DFT results

compound & space group & method & result \\
\hline
cubic F6MnTl2Zn & Fm-3m, cubic & r2SCAN+U & unsigned on-site spin magnetic moment (Mn, w/ SOC) 4.28 μ_B \\
monoclinic Br2I4Rb2Tc & C2/m, monoclinic & r2SCAN+rVV10 & unsigned on-site spin magnetic moment (Tc, w/ SOC) 2.21 μ_B \\
orthorhombic CmFeC2 & Amm2, orthorhombic & r²SCAN & Cm spin moment magnitude (with SOC) 6.41 μ_B; unsigned on-site spin magnetic moment (Fe, w/ SOC) 1.84 μ_B \\
monoclinic Cl9CuMn2Tl3 & C2/m, monoclinic & r2SCAN+U & unsigned on-site spin magnetic moment (Cu, w/ SOC) 0.49 μ_B; unsigned on-site spin magnetic moment (Mn, w/ SOC) 4.36 μ_B \\
monoclinic LiO6PtSr2 & P2_1/c, monoclinic & r²SCAN & unsigned on-site spin magnetic moment (Pt, w/ SOC) 0.71 μ_B; unsigned on-site spin magnetic moment (O, w/ SOC) 0.20 μ_B \\
Ra2EuUO6 & P21/c & r²SCAN & unsigned on-site spin magnetic moment (Eu, w/ SOC) 6.18 μ_B; unsigned on-site spin magnetic moment (U, w/ SOC) 0.52 μ_B; total spin moment M_spin with spin–orbit coupling (SOC) 6.92 μB per formula unit \\
orthorhombic Br4Gd3O4U & Amm2, orthorhombic & r2SCAN+rVV10 & unsigned on-site spin magnetic moment (Gd, w/ SOC) 6.80 μ_B; unsigned on-site spin magnetic moment (U, w/ SOC) 2.14 μ_B \\
triclinic Nb6Ta2V & P-1, triclinic & r²SCAN & unsigned on-site spin magnetic moment (V, w/ SOC) 1.55 μ_B \\
cubic Ag6Cu6S12Sb4Se & I-43m, cubic & r²SCAN & unsigned on-site spin magnetic moment (Cu, w/ SOC) 0.17 μ_B; total spin moment M_spin with spin–orbit coupling (SOC) 1.93 μB per formula unit \\
cubic Ba4Cu3O9Sn & Pm-3n, cubic & r2SCAN+U & unsigned on-site spin magnetic moment (Cu, w/ SOC) 0.57 μ_B \\
Hf3FeGe3 & C2/m & r²SCAN & unsigned on-site spin magnetic moment (Fe, w/ SOC) 2.07 μ_B \\
monoclinic NaPu2Se6Tl3 & C2/m, monoclinic & r2SCAN+rVV10 & unsigned on-site spin magnetic moment (Pu, w/ SOC) 4.01 μ_B \\